DFT results

BeSb2 in C2221 | r²SCAN | total magnetic moment: 0.00 μB per formula unit